Simulation summary

With LDA, we obtain for manganese monosilicide (MnSi) (space group Pm-3m, no. 221) a cell volume of 20.71 Å³, a number of atoms in the cell of 2 and a volume per atom of 10.35 Å³.

Calculations on Be2 Cs1 F8 Na1 Tl2 (space group P-3m1, no. 164) with HSE06 yield a unit cell volume of 228.6 Å³ and a number of formula units Z of 1.

With MACE-MPA-0 (machine-learned potential), we obtain for TiNiSi4 (space group Amm2) a unit-cell volume (Z = 2) of 156.6 Å³.

With PBE+U, we obtain for As1 Fe1 O4 Rb1 (space group Pna2$_1$, no. 33) a conventional cell volume (Z = 4) of 511.0 Å³.